Calculated properties

compound  space group  method  remark  result  measured
Be27PoS26  P3m1, no. 156  r²SCAN  -  crystallographic density D_x 2.67 g cm⁻³; energy above the convex hull of competing phases 24 meV/atom; energy of cohesion 4.51 eV atom⁻¹  -
ZnCo4Ta  F-43m, no. 216  r²SCAN  -  crystallographic density D_x 10.9 g cm⁻³  -
Rb3Ho2I9  P63/m  r²SCAN+rVV10  -  crystallographic density D_x 3.59 g cm⁻³; energy above the convex hull of competing phases 42 meV/atom  -
a-B–Al–Y–O (22 at.% B, 10.4 at.% Al, 7.6 at.% Y and 60 at.% O)  -  r²SCAN+rVV10  a learned potential made the glass  dens. 3.171 g cm⁻³; Young's modulus of elasticity 90.862 GPa; avg. CN of cations 4.300; average bond length 1.817 Å; energy of formation -3.007 eV atom⁻¹  -
Cu3AsSe2S2  C2, no. 5  r²SCAN  -  crystallographic density D_x 5.14 g cm⁻³; energy above the convex hull of competing phases 24 meV/atom; energy of cohesion 3.42 eV atom⁻¹; DOS at E_F 0.14 per eV per atom  -
TcScCuS4  Imm2, no. 44  r²SCAN  -  crystallographic density D_x 4.29 g cm⁻³; energy above the convex hull of competing phases 71 meV/atom; energy of cohesion 4.81 eV atom⁻¹  -
InIr2Y2  P4/mbm, no. 127  r²SCAN  -  crystallographic density D_x 10.48 g cm⁻³; energy above the convex hull of competing phases 95 meV/atom; energy of cohesion 5.73 eV atom⁻¹; DOS at E_F 0.52 per eV per atom  -
In2BeSiN4  I-42m, no. 121  r²SCAN  -  crystallographic density D_x 5.75 g cm⁻³; energy above the convex hull of competing phases 196 meV/atom; energy of cohesion 4.61 eV atom⁻¹  -
Ca4GeTeSe4  I4/m, no. 87  HSE06  -  crystallographic density D_x 4.201 g cm⁻³; average nearest-neighbor distance ⟨d_NN⟩ 2.917 Å; lattice constant a 9.471 Å; unit-cell edge length c 5.961 Å; mean separation ⟨d⟩ between selenium and its 6 closest neighbors 2.975 Å; mean separation ⟨d⟩ between tellurium and its 6 closest neighbors 3.058 Å  -
La2PdAu3Zn4  P-4m2  r²SCAN  -  crystallographic density D_x 10.1 g cm⁻³  -
lead sulfide  P63/mmc, no. 194  r²SCAN+rVV10  -  crystallographic density D_x 7.49 g cm⁻³; energy above the convex hull of competing phases 68 meV/atom; energy of cohesion 3.69 eV atom⁻¹  PbS (Fm-3m): cohesive energy 574.2 kJ/mol (standard enthalpy of atomisation at 298 K); PbS (cubic, Fm-3m): density 7.5 g/cm³
Ca2PbZrO6  P-1  r²SCAN  -  crystallographic density D_x 5.60 g cm⁻³; energy above the convex hull of competing phases 26 meV/atom; energy of cohesion 5.73 eV atom⁻¹  -
a-GeSbSe (atomic ratio Ge:Sb:Se = 42:23:35)  -  r²SCAN+rVV10  a learned potential made the glass  mass density ρ_m 5.16 g cm⁻³  -
spinel magnesium gallate  -  r²SCAN  -  crystallographic density D_x 5.22 g cm⁻³; energy of cohesion 5.05 eV atom⁻¹  density 5.317 g/cm³ (spinel, single crystal, X-ray density)
GaMn2Si  P312, no. 149  r²SCAN  -  crystallographic density D_x 6.24 g cm⁻³; energy above the convex hull of competing phases 76 meV/atom; energy of cohesion 3.72 eV atom⁻¹; DOS at E_F 0.40 per eV per atom  -
Pt3TiSb5  P21, no. 4  r²SCAN+rVV10  -  crystallographic density D_x 10.52 g cm⁻³; energy above the convex hull of competing phases 96 meV/atom; energy of cohesion 4.69 eV atom⁻¹; DOS at E_F 0.13 per eV per atom  -